First-principles data

compound, symmetry, method, result
V3GeC2, P63/mmc, r²SCAN, unit-cell volume (12 atoms) 130.1 Å³; volume per atom 10.84 Å³
Y3LaSe6, "Fdd2, no. 43", PET-OMAD-S (machine-learned potential), cell volume 2340 Å³; number of formula units Z 8; volume per atom 29.25 Å³
ZrSiB, "Cmcm, no. 63", r²SCAN, unit cell volume 170.4 Å³; number of atoms in the cell 12; volume per atom 14.20 Å³
Al5NbTaTi, "P4/mmm, no. 123", r²SCAN, volume of the conventional unit cell (8 atoms) 128.8 Å³; volume per atom 16.10 Å³
Pt2S3, "R-3m, no. 166", r2SCAN+rVV10, cell volume (hexagonal axes) 539.4 Å³; number of atoms in the cell 30
Cd5STeSe3, "Cm, no. 8", MACE-MPA-0 (machine-learned potential), volume of the unit cell 483.3 Å³; number of atoms in the cell 20
SnZn8Sr4GeSi6, "I-42m, no. 121", GGA-PBEsol, unit cell volume 775.7 Å³; number of formula units Z 2
ordered ZrS1.75Se0.25, "R3m, no. 160", PET-MAD-S 1.6 (machine-learned potential), "unit cell volume (hexagonal axes, 36 atoms) 874.9 Å³"
Cu3Au-type Cu3Pt, -, MEAM (force field), volume of the conventional unit cell 50.87 Å³; number of atoms in the cell 4; volume per atom 12.72 Å³
SnHf15O32, "P1, no. 1", r²SCAN, unit cell volume 554.4 Å³; number of atoms in the cell 48
BiPd9V2, "P4/mmm, no. 123", r²SCAN, unit cell volume 186.1 Å³; number of atoms in the cell 12
La4Ge2Te, "I-42d, no. 122", r²SCAN, conventional cell volume 854.8 Å³; number of formula units Z 4
Zn6MgSe5Te2, "R3m, no. 160", vdW-DF-cx, "volume of the unit cell (hexagonal axes, 42 atoms) 1078 Å³"
W2NbGeSi5, "Cm, no. 8", r²SCAN, volume of the conventional unit cell (Z = 2) 253.1 Å³
NbTi5N6, "P-3m1, no. 164", GGA-PBEsol, unit-cell volume (12 atoms) 113.9 Å³
Ga2CoFe5, "Pbam, no. 55", r²SCAN, cell volume (Z = 2) 193.2 Å³
BiGa, "Pm-3m, no. 221", GGA-PBEsol, unit cell volume (Z = 1) 48.90 Å³
InAlO3, "R3c, no. 161", PW91, cell volume (hexagonal axes) 316.9 Å³; number of formula units Z 6; volume per atom 10.56 Å³
IrNiMn4, "P4/mmm, no. 123", r²SCAN, unit cell volume (Z = 1) 80.82 Å³
C12H12Br4N2O4, "C2/c, no. 15", r2SCAN+rVV10, unit cell volume (136 atoms) 1534 Å³
SnSi3, "P-4m2, no. 115", GFN1-xTB (tight binding), conventional cell volume 96.37 Å³; number of formula units Z 1; volume per atom 24.09 Å³
monoclinic HfO2, P21/c, MACE-MPA-0+D3(BJ) (machine-learned potential), volume of the conventional unit cell 138.8 Å³; number of formula units Z 4
Ge2VO6, "P42/mnm, no. 136", r2SCAN+U, unit cell volume 170.6 Å³; number of atoms in the cell 18
Ba2TiTaO6, P4/mmm, PBE+U, unit-cell volume 137.9 Å³; number of formula units Z 1; volume per atom 13.79 Å³